First-principles data

Sn2TaSc (space group Pmn21, no. 31) by PET-OMat-S (machine-learned potential) → cell volume V (8 atoms) 176.5 Å³
PdH (space group Fm-3m, no. 225) by BEEF-vdW → cell volume V (Z = 4) 72.08 Å³
Al3InSc2N6 (space group P3m1, no. 156) by r²SCAN → cell volume V (12 atoms) 120.4 Å³
Zn2Zr13 (space group P-1, no. 2) by r²SCAN → cell volume V 330.9 Å³, number of formula units Z 1, volume per atom 22.06 Å³
CsSnBr3 (space group P4/mbm) by r2SCAN+rVV10 → cell volume V 380.1 Å³, number of atoms in the cell 10, volume per atom 38.01 Å³
Al3GaP3Sb (space group Cm, no. 8) by GGA-PBEsol → cell volume V 357.3 Å³, number of formula units Z 2
PbBaSSe (space group R3m, no. 160) by GGA-PBEsol → cell volume V (hexagonal axes, 12 atoms) 362.0 Å³, volume per atom 30.17 Å³
Ga3SbN2 (space group Cmc21, no. 36) by PET-MAD-S 1.6 (machine-learned potential) → cell volume V 375.0 Å³, number of atoms in the cell 24, volume per atom 15.63 Å³
BaCu2O2 (space group I41/amd) by HSE06 → cell volume V (20 atoms) 332.6 Å³, volume per atom 16.63 Å³
Cs2AuF (space group Cmcm) by PET-MAD-S 1.6 (machine-learned potential) → cell volume V (Z = 4) 547.2 Å³
LiBa2AgSe2F2 (space group P-4m2) by HSE06 → cell volume V 177.5 Å³, number of formula units Z 1
AlGa4InSb6 (space group P3m1, no. 156) by LDA → cell volume V (12 atoms) 346.5 Å³, volume per atom 28.87 Å³